Simulation summary

| Formula | Space group | Method | Result |
|---|---|---|---|
| AlBiSi₂ | P222₁ | r2SCAN+rVV10 | cell volume V 205.2 Å³; number of formula units Z 2 |
| manganese difluoride | I4₁/amd | r2SCAN+U | cell volume V (12 atoms) 177.5 Å³ |
| Nb11V | Cmmm | PET-OMat-S (machine-learned potential) | volume of the unit cell (24 atoms) 430.6 Å³; volume per atom 17.94 Å³ |
| TiNbNi2Zn2 | P-3m1 | PBEsol | unit cell volume 78.82 Å³; number of formula units Z 1 |
| metaarsenic acid | P2₁/c | HSE06 | conventional cell volume (20 atoms) 302.6 Å³ |
| P₃Ti₇ | P6₃mc | PBEsol | unit-cell volume (Z = 2) 296.6 Å³; volume per atom 14.83 Å³ |
| Co₂Fe₁₃Rh₅ | I4/mmm | r2SCAN | volume of the unit cell 501.6 Å³; number of formula units Z 2; volume per atom 12.54 Å³ |
| LaMgSi₃ | Cmcm | r2SCAN | volume of the unit cell 412.0 Å³; number of atoms in the cell 20; volume per atom 20.60 Å³ |